First-principles data

When TaBi2NaO6 [R3] (ordered, space group R3, 29% unlike pairs) is calculated with MACE-MPA-0 (machine-learned potential), the E_rel (reference: R3 ordering, 100% unlike pairs) is 28.41 meV atom⁻¹.